First-principles data

HfSn2N4 (P21/m)
functional: DFT (PBEsol)
volume of the unit cell (14 atoms): 228.7 Å³

wurtzite CdTe
functional: DFT-LDA
volume of the unit cell: 132.5 Å³
number of formula units Z: 2

Y4Ir3 (I-43d)
functional: r2SCAN meta-GGA
volume of the unit cell: 627.5 Å³
number of formula units Z: 4

CsRbGe2F6 (Pm)
functional: HSE06 hybrid DFT
volume of the unit cell: 226.1 Å³
number of formula units Z: 1

PdMo13S26 (R3)
functional: HSE06+D3
volume of the unit cell (hexagonal axes): 2063 Å³
number of atoms in the cell: 120

PrAu9Zn3 (C2/m)
functional: r2SCAN meta-GGA
volume of the unit cell (26 atoms): 468.8 Å³
volume per atom: 18.03 Å³

Co2Al2Si (P-3m1)
functional: r2SCAN meta-GGA
volume of the unit cell: 63.33 Å³
number of formula units Z: 1
volume per atom: 12.67 Å³

GeO2 (Pna21)
functional: HSE06 hybrid DFT
volume of the unit cell (Z = 4): 194.1 Å³
volume per atom: 16.17 Å³

MoP (P63/mmc)
functional: SevenNet-0 (machine-learned potential)
volume of the unit cell: 58.74 Å³
number of formula units Z: 2

Fe2(SeO3)3 (P63/m)
functional: rVV10
volume of the unit cell (28 atoms): 402.4 Å³

Na2PdC2 (P-3m1)
functional: DFT (PBEsol)
volume of the unit cell (5 atoms): 89.73 Å³

Hf2Mo3Si (R-3m)
functional: r2SCAN meta-GGA
volume of the unit cell (hexagonal axes, Z = 3): 308.9 Å³
volume per atom: 17.16 Å³

Hg2PoTe (P4/mmm)
functional: OFR2
volume of the unit cell: 114.0 Å³
number of formula units Z: 1

RaBaZr2O6 (P4/mmm)
functional: r2SCAN meta-GGA
volume of the unit cell (Z = 1): 150.8 Å³
volume per atom: 15.08 Å³

CaZrO3 (R-3c)
functional: DFT (PBEsol)
volume of the unit cell (hexagonal axes, 30 atoms): 390.6 Å³
volume per atom: 13.02 Å³

ZrCr2 (I41/amd)
functional: r2SCAN meta-GGA
volume of the unit cell: 200.4 Å³
number of atoms in the cell: 12

K3AuBi2 (C2/c)
functional: r2SCAN+rVV10
volume of the unit cell: 851.8 Å³
number of atoms in the cell: 24
volume per atom: 35.49 Å³

ottemannite Sn2S3
functional: B3LYP
remark: it relaxed far from the starting structure
volume of the unit cell (Z = 4): 585.8 Å³

AgSbSe (Pnma)
functional: PET-OMAD-S (machine-learned potential)
volume of the unit cell: 340.8 Å³
number of atoms in the cell: 12

AuNi3Ag2Sn2 (Pmm2)
functional: SevenNet-l3i5 (machine-learned potential)
volume of the unit cell: 127.7 Å³
number of atoms in the cell: 8

Ni8Al2Si (I4/mmm)
functional: r2SCAN meta-GGA
volume of the unit cell (22 atoms): 248.2 Å³
volume per atom: 11.28 Å³

In2BiSb3 (P-6m2)
functional: r2SCAN meta-GGA
volume of the unit cell (Z = 1): 172.7 Å³

YHf3 (Pm-3m)
functional: r2SCAN meta-GGA
volume of the unit cell (4 atoms): 97.24 Å³
volume per atom: 24.31 Å³

RhPt2 (Immm)
functional: r2SCAN meta-GGA
volume of the unit cell: 89.52 Å³
number of atoms in the cell: 6

MgZr3 (Fmmm)
functional: DFT (PBEsol)
volume of the unit cell: 344.9 Å³
number of formula units Z: 4

Tl2ZnCl4 (P21)
functional: DFT (PBE)
volume of the unit cell: 448.3 Å³
number of formula units Z: 2

ZnTi2Te4 (C2/m)
functional: HSEsol+SOC
volume of the unit cell (Z = 2): 331.1 Å³

GdCo3Ni2 (Cmmm)
functional: DFT (PBEsol)
remark: not the ground state
volume of the unit cell (12 atoms): 158.6 Å³

Y5FeRu (Cc)
functional: r2SCAN meta-GGA
volume of the unit cell (28 atoms): 736.7 Å³
volume per atom: 26.31 Å³

CsRb2Ge2Cl7 (C2/m)
functional: r2SCAN+rVV10
volume of the unit cell: 741.6 Å³
number of formula units Z: 2
volume per atom: 30.90 Å³

InSn (P4/mmm)
functional: HSE06 hybrid DFT
volume of the unit cell (2 atoms): 54.32 Å³

Li2CO3 (P63/mcm)
functional: r2SCAN meta-GGA
volume of the unit cell: 96.48 Å³
number of formula units Z: 2